Computed values

With r2SCAN, we obtain for MgCrZn<sub>4</sub> intermetallic [F-43m, No. 216] a net magnetic moment of 0.68 μB/atom.
Calculations on the lanthanum palladium aluminum silicide La<sub>3</sub>PdAl<sub>3</sub>Si<sub>2</sub> [P-62m, No. 189] with PBEsol yield a lowest optical phonon at the zone centre (negative if imaginary) of 80.68 cm⁻¹, a resistivity from phonons at 300 K (in the basal plane) of 88.17 μΩ cm, a resistivity from phonons at 300 K (along c) of 104.8 μΩ cm, an electron-phonon coupling constant λ of 0.639 and an electrons' mean free path at 300 K of 3.412 nm.
Calculations on Sr2Pd4AgGe3 [P-4m2] with r2SCAN yield a volume of 20.1 Å³/atom.
Calculations on ScMnPdPt [F-43m] with r²SCAN + SOC yield a spin magnetisation of 0.83 T.
Calculations on AuAgBr<sub>2</sub>Cl<sub>2</sub> [P-1, No. 2] (under biaxial strain of -4.5% in the (001) plane, other dimensions fixed) with r²SCAN+D3(BJ) yield a mean distance to the nearest neighbour of 2.410 Å, a shortest distance from Au to its first shell of neighbours of 2.305 Å and a longest distance from Au to its first shell of neighbours of 2.452 Å.
Calculations on the sodium aluminum titanium oxide NaAlTiO<sub>4</sub> [Pmc2<sub>1</sub>, No. 26] with r2SCAN yield a net magnetic moment of 0.00 μB/atom.
Calculations on GaSb/CdSe on CdSe(110) with HSE06 + SOC yield a hole barrier from the first layer into the second of 1.482 eV, a computed first layer's gap of 0.577 eV and a computed second layer's gap of 1.387 eV.
With r2SCAN, we obtain for YbSeO<sub>4</sub> [Cmcm, No. 63] a mean Bader basin volume (Yb) of 14.2 Å³, a mean Bader basin volume (Se) of 8.7 Å³ and a mean Bader basin volume (O) of 15.1 Å³.
With r²SCAN+rVV10, we obtain for the cubic GeTe(111)/GaAs(111)A interface, lattice match 4 a work of separation of 0.926 J/m², a shortest distance across of 2.46 Å and an interface dipole of 0.403 eV.
Calculations on ScMgAuIn [F-43m] with r2SCAN yield a plasma frequency of 5.62 eV, a rms Fermi velocity of 9.04 ×10⁵ m/s and a resistivity times mean free path of 14.2 ×10⁻¹⁶ Ω m².
Calculations on the zinc germanide Zn<sub>2</sub>Ge [Fm-3m, No. 225] (with the lattice vectors of Zn<sub>2</sub>Si) with LDA (remark: without LO-TO splitting) yield a highest zone-center phonon frequency of 199 cm-1.
With HSE06, we obtain for SrSiO3 [P-1] a computed band gap of 6.19 eV.
Calculations on Sn<sub>2</sub>Cd<sub>2</sub>AsP<sub>3</sub> [C2, No. 5] with r²SCAN+rVV10 yield a distance to the next valence band of 0.05 eV.
With HSE06 + SOC, we obtain for BiBa<sub>4</sub>SbO [I4mm, No. 107] a undoped Seebeck coefficient (a, 600 K) of 24 μV/K, a undoped Seebeck coefficient (a, 900 K) of 4 μV/K, a undoped Seebeck coefficient (c, 600 K) of -441 μV/K and a undoped Seebeck coefficient (c, 900 K) of -368 μV/K.
Calculations on La6CoAg2 [P21/c] with r2SCAN yield an electrons per atom (filled shells, La 5d) of 2.2, a band centre from the Fermi level (filled shells, La 5d) of -1.32 eV, an electrons per atom (filled shells, La 4f) of 0.1, a band centre from the Fermi level (filled shells, La 4f) of -1.25 eV, an electrons per atom (filled shells, Co 3d) of 7.9 and a band centre from the Fermi level (filled shells, Co 3d) of -2.10 eV.
Calculations on non-crystalline Sn<sub>0.66</sub>Si<sub>0.2</sub>Mg<sub>0.14</sub>O<sub>x</sub> with r²SCAN+rVV10 (remark: a learned potential made the glass) yield an electronic dielectric constant of 3.61 and a static dielectric constant of 11.2.
With r²SCAN+U, we obtain for the silver cobalt fluoride Ag<sub>2</sub>Co<sub>2</sub>F<sub>7</sub> [I4<sub>1</sub>/amd, No. 141] a resistivity times mean free path along worst axis of 110 ×10⁻¹⁶ Ω m².
With r²SCAN with HSE06 band edges, we obtain for the Hf<sub>Y</sub> defect in yttrium(III) sulfide [Pnma, No. 62] (Wyckoff position 4c at (0.01, 0.25, 0.19), growth conditions giving the defect its lowest formation energy) a formation energy with Fermi level in mid gap of -0.63 eV.
Calculations on K2HgSiSSe3 [Cm] with PBEsol yield a lowest optical phonon at the zone centre (negative if imaginary) of 40.70 cm⁻¹.
With r²SCAN+rVV10, we obtain for the potassium strontium mercury antimonide KSrHgSb [F-43m, No. 216] a computed band gap of 1.22 eV.
Calculations on ceria (cerium dioxide) [Fm-3m, No. 225] (under uniaxial strain of -1.5% in the [001] direction) with HSE06+BSE (remark: doubtful) yield a binding energy of the lowest direct exciton of 0.424 eV, an energy of the lowest bright exciton of 3.243 eV and a refractive index at 589 nm with excitons of 2.725. Measurements on unstrained CeO2 (cubic, Fm-3m) find a refractive index of 2.2 (at 5000 nm).
With r²SCAN+rVV10, we obtain for P-4m2 AlGaAs2(100) [zincblende (110)] on I-4 ZnGa2Te4(100) a work of separation of 0.39 J/m², a shortest distance across of 2.58 Å and an interface dipole of -0.17 eV.
With r²SCAN+rVV10, we obtain for ScY<sub>3</sub>O<sub>4</sub>Br<sub>4</sub> [Amm2, No. 38] an energy above hull of 14 meV/atom, a cohesive energy of 6.09 eV/atom and a density of 4.90 g/cm³.
With r²SCAN+DMFT at 600 K with no U on the anions, we obtain for the yttrium nickel oxide YNiO<sub>2</sub> [C2/m, No. 12] (double counting: following, bands: r2scan, kelvin: 600) a magnetic ions' share of the states at the poorer edge of the gap by DMFT, taken as 0 if there is no gap or a wide band sets it of 65 %.
Calculations on GaPTeSe<sub>3</sub> [P1, No. 1] with r²SCAN+rVV10 yield an electrons per atom (filled shells, Te 5p) of 4.1, a band centre from the valence band top (filled shells, Te 5p) of -2.09 eV, an electrons per atom (filled shells, Se 4p) of 4.3 and a band centre from the valence band top (filled shells, Se 4p) of -2.72 eV.
With r2SCAN, we obtain for wurtz-stannite CdLi<sub>2</sub>GeS<sub>4</sub> (at 300 kelvin) a median free path (heat carriers) of 120 nm, a median speed (heat carriers) of 2.0 km/s and a median lifetime (heat carriers) of 46 ps.
With r2SCAN, we obtain for YInO3 [Pnma] (+0.75% shear strain between [001] and [010]) a mean distance to the nearest neighbour of 2.165 Å, a shortest distance from O to its first shell of neighbours of 2.130 Å and a longest distance from O to its first shell of neighbours of 2.313 Å.
Calculations on single-layer SnSe<sub>2</sub> contacted by In(001) with r²SCAN+rVV10 yield a unrelaxed work of separation of 0.969 J/m², a spacing of 2.241 Å and a work function of the contact of 4.170 eV.
With r²SCANh, we obtain for the F<sub>i</sub> (q = 0) defect in B<sub>2</sub>PSb [R3m, No. 160] (32-site supercell) (remark: doubtful) a net spin moment of the cell of 0.500 μB and a largest spin moment on one atom of 0.067 μB.
Calculations on C26H26Cu2N8O8 [P-1] with r²SCAN+rVV10 shifted to the HSE06 gap yield an onset of direct absorption at 1 per μm of 4.14 eV, a computed onset above band gap of 0.24 eV, an onset of direct absorption at 10 per μm of 5.26 eV, a direct absorption at 589 nm of 0.00 per μm and an efficiency of an ideal solar cell 0.5 μm thick by direct absorption of 0.0 %.
Calculations on the V<sub>Sr</sub> defect in strontium aluminum arsenide Sr<sub>3</sub>Al<sub>2</sub>As<sub>4</sub> [C2/c, No. 15] (8f site at (0.12, 0.37, 0.54), most favorable growth conditions for the defect) with r²SCAN+rVV10 with HSE06 band edges (remark: further charges may be stable) yield a formation energy with Fermi level at valence band top (charge +2) of 2.58 eV, a formation energy with Fermi level at valence band top (charge -1) of 2.33 eV and a formation energy with Fermi level at valence band top (charge -2) of 2.50 eV.
With r2SCAN, we obtain for Li6PS5At [Cc] an electrons per atom (filled shells, P 3p) of 2.8, an electrons per atom (filled shells, S 3p) of 5.0, a band centre from the valence band top (filled shells, S 3p) of -1.60 eV, an electrons per atom (filled shells, At 6p) of 5.6 and a band centre from the valence band top (filled shells, At 6p) of -0.79 eV.